Calculated properties

Task: estimate the HSE06+SOC result for p-type transport in Ba3O12Sb2SrY2 (space group R3, No. 146).
Answer: Seebeck coefficient at 900 K (doping 1e+18 per cm³) 836 μV/K, Seebeck coefficient at 900 K (doping 1e+19 per cm³) 638 μV/K, Seebeck coefficient at 900 K (doping 1e+20 per cm³) 440 μV/K and Seebeck coefficient at 900 K (doping 1e+21 per cm³) 242 μV/K

Task: estimate the r²SCAN result for Ca5Pd6P6 (space group Pmma) (remark: metallic, and in good metals electrons carry most of the heat).
Answer: bulk over shear modulus 2.24, longitudinal sound speed 5.41 km/s, transverse sound speed 2.86 km/s, mean sound speed 3.20 km/s, Debye temperature 358 K and minimum lattice thermal conductivity 0.87 W/(m K)

Q: What does r2SCAN+U give for Tm2CrSbO7 (space group Imma)?
A: The shear modulus is 118 GPa and the Young's modulus is 295 GPa.

Task: estimate the LDA result for MgZr2As2 (space group P4/mbm).
Answer: density of states within about 0.2 eV of the Fermi level 0.543 states/eV per atom

Q: What does r²SCAN give for Ba4CaO15Zr5 (space group I-42m, No. 121)?
A: The electrons per atom (filled shells, Ba 5p) is 5.9, the band centre from the valence band top (filled shells, Ba 5p) is -10.43 eV, the electrons per atom (filled shells, Zr 4d) is 1.8, the band centre from the valence band top (filled shells, Zr 4d) is -2.70 eV, the electrons per atom (filled shells, O 2p) is 5.1 and the band centre from the valence band top (filled shells, O 2p) is -1.65 eV.

Task: estimate the PBEsol result for BaSrAg2S2Se (space group Cm).
Answer: volume 25.8 Å³ per atom

Task: estimate the r²SCAN result for AlCu5Zn4 (space group P4/mmm, No. 123).
Answer: bulk modulus 136 GPa

Q: What does r2SCAN+U give for Ca2O4V (space group I-42d, No. 122)?
A: The energy above hull is 56 meV/atom and the density is 3.11 g/cm³.